DFT results

RbReCl6 (R-3) was studied in PBEsol, where its N(E) within ~0.2 eV of E_F equals 0.567 states/eV per atom, its degree of spin polarisation around E_F equals 99.97 % and its maximum local spin moment equals 1.252 μB.
BaLa2YRu (P4/mmm) was studied in r²SCAN, where its bare conduction-electron plasma energy E_p equals 2.81 eV, its energy of the lowest plasmon mode equals 9.87 eV, its solar absorptance of an opaque sample equals 43 %, its daylight transmission at 10 nm thickness equals 24 %, its spectral width of the indefinite-permittivity range equals 0.00 eV and its mean interband ε″ (800–2500 nm) equals 31.
WRuAl (Cmcm) was studied in r²SCAN, where its number of electrons in occupied 5d states per W atom equals 4.9, its W 5d-band center vs. E_F (occupied states) equals -3.08 eV, its number of electrons in occupied 4d states per Ru atom equals 7.5, its Ru 4d-band center vs. E_F (occupied states) equals -2.63 eV, its number of electrons in occupied 3p states per Al atom equals 2.1 and its Al 3p-band center vs. E_F (occupied states) equals -3.83 eV.
Within r2SCAN+U, KCrSnO4 (Pm) is found to have a hole effective mass along the b axis of 2.6 m₀.
Within PBEsol, the (11-20) surface plane of Y2PtTe (R-3m) (6.1 Å thick film) is found to have an E_surf of 1.07 J/m2.
CmCu2P2 (P-3m1) was studied in r²SCAN, where its interband ε_2 at 3 eV equals 10 and its interband ε_2 at 5 eV equals 9.1.
zinc-blende cadmium sulfide (F-43m) was studied in r²SCAN, where its fraction of the positive contribution to thermal expansion canceled by modes with negative Grüneisen parameters at room temperature (r2SCAN) equals 49 % and its mean linear thermal expansion coefficient at room temperature within the full quasi-harmonic approximation (r2SCAN) equals 4.2 ×10⁻⁶ K⁻¹. In the lab, CdS (wurtzite, P63mc) shows a linear thermal expansion coefficient of 4 10⁻⁶/K.
MgCN2 (Pnma) was studied in r2SCAN+rVV10, where its shear modulus G equals 56 GPa and its modulus of elasticity equals 140 GPa.
K4PdP2S8 (P-1) was studied in r2SCAN+rVV10, where its shear modulus G equals 9.9 GPa, its modulus of elasticity equals 25.4 GPa, its Poisson ratio (ν) equals 0.29, its density equals 2.54 g/cc, its bulk modulus of elasticity equals 19.4 GPa and its A^U equals 1.5.
CoSb2-type iridium pernitride was studied in r²SCAN, where its elastic tensor component C44 equals 156 GPa, its elastic tensor component C55 equals 206 GPa, its elastic tensor component C66 equals 176 GPa, its elastic tensor component C15 equals 16.6 GPa, its elastic tensor component C25 equals -29.7 GPa and its elastic tensor component C35 equals -73.3 GPa.
Within r²SCAN, ZrZnGa (Pnma) is found to have a theoretical energy band gap of 0.00 eV.
Hf0.74Ti0.14La0.12O1.94 glass was studied in r2SCAN+rVV10 (remark: a learned potential made the glass; this method failed its lab check; its conductivities tend to be low), where its Allen–Feldman thermal conductivity κ_AF at T = 600 K equals 0.949 W m-1 K-1.